Calculated properties

| Formula | Symmetry | System | Method | Remark | Work function φ [eV] |
|---|---|---|---|---|---|
| tetragonal Co6RhPt | P4/mmm | (111) face | DFT (r2SCAN) | - | 4.7 |
| rhombohedral Cu2SnBr6 | R-3 | 2D slab, 2 layers thick | rVV10 | - | 6.0 |
| tetragonal Ca2CoIn8 | P4/mmm | (101) face | DFT (r2SCAN) | - | 3.6 |
| ErP | Fm-3m | (100) surface, ending in ErP over ErP | DFT (r2SCAN) | - | 4.1 |
| tetragonal Fe2AgAl3 | P4/mmm | (110) face, slab thickness = 8.1 Å | hybrid DFT (HSE06) | doubtful | 4.5 |
| tetragonal SrPdP | I41md | (100) face, slab thickness = 6.3 Å | MS1 | - | 3.5 |
| YRuGa3 | Pm-3m | (111) surface, ending in 3 Y over 3 Ga | DFT (r2SCAN) | - | 2.7 |
| tetragonal Rh2Pt | I4/mmm | (100) face, slab thickness = 6.8 Å | mBEEF | - | 4.8 |
| tetragonal Zn4Sb2Te3 | I41/amd | (103) face | r2SCAN+rVV10 | - | 5.0 |
| hexagonal Al5O8 | P63mc | (10-10) face, terminated by a half-occupied layer of O, with O beneath | DFT (r2SCAN) | - | 7.2 |
| cubic NbFe4Ru | F-43m | (100) face, terminated by 2 Fe, with Ru beneath | DFT (r2SCAN) | - | 3.9 |
| Sr3Pd2Cu | P-3m1 | (11-20) surface | DFT (r2SCAN) | - | 2.4 |
| orthorhombic MnFeCo6 | Amm2 | (011) face, terminated by a half-occupied layer of Co, with MnCo beneath | DFT (r2SCAN) | - | 4.4 |
| tetragonal Zr2Si | I4/mcm | (101) face | r2SCAN+rVV10 | - | 3.3 |
| orthorhombic Fe3Al2Si4 | Cmcm | (130) face, NM calculation | DFT (r2SCAN) | - | 4.7 |
| Rh4Ni | R-3m | (10-11) surface, 9.2 Å film | DFT (r2SCAN) | doubtful | 4.7 |
| CaNiSn2 | Cmcm | (010) surface, ending in Ca over 2 Sn | DFT (r2SCAN) | - | 2.9 |
| tetragonal FeCo3Al2 | P4/mmm | (100) face, terminated by a half-occupied layer of Co, with FeAl2 beneath | DFT (r2SCAN) | - | 4.1 |
| CrS2 | - | sheet | DFT (r2SCAN) | not the ground state | 6.5 |
| hexagonal SmAgSi | P-62m | (0001) face, Sm3Si-terminated, with Ag3Si2 beneath | DFT (r2SCAN) | - | 3.4 |
| monoclinic Y6C2NTe3 | C2/m | (010) face, slab thickness = 11.3 Å | DFT-PBEsol | - | 3.3 |
| SrCuP | P63/mmc | (10-11) surface, ending in Cu over P | DFT (r2SCAN) | - | 3.9 |
| rhombohedral Pd2Sn4Sb | R-3m | (10-11) face, slab thickness = 7.7 Å | r2SCAN+SOC | - | 4.3 |
| PtSbSe | Pmn21 | (010) surface, 10.3 Å film | SCAN+rVV10 | - | 4.5 |
| cubic MnCoRhGa | F-43m | (111) face, terminated by a half-occupied layer of Co, with Mn beneath | DFT (r2SCAN) | - | 4.0 |
| C1b MnNiSb | - | (100) face | DFT (r2SCAN) | - | 4.1 |
| CoSn-type PtTl | - | (10-12) face | r2SCAN+rVV10 | - | 4.3 |
| NiTiVS4 | Imma | (110) surface, ending in TiVS4 over Ni | DFT (r2SCAN) | - | 5.4 |
| Sc4Rh5In | P4/mmm | (110) surface, 4.5 Å film | DFT-PBEsol | - | 4.1 |
| Hf2InC MAX phase | - | (0001) face, Hf-terminated, with C beneath | DFT (r2SCAN) | - | 4.7 |
| B2 YRh | Pm-3m | (110) surface | DFT (LDA) | - | 3.8 |
| tetragonal AlB2As3 | I-4m2 | (100) face, slab thickness = 7.1 Å | rSCAN | - | 4.8 |